Q: What does DFT-r2SCAN give for CuPN₂ (I-42d, no. 122)?
A: The shear modulus is 108 GPa, the Young's modulus is 278 GPa, the Poisson ratio is 0.29, the density is 5.32 g/cm³, the hydrostatic bulk modulus is 220 GPa and the universal anisotropy index is 0.36.

Task: estimate the DFT-r2SCAN result for Nb2SiC (P63/mmc) (remark: doubtful: two programs disagree under PBEsol).
Answer: extinction coefficient at 589 nm 3.940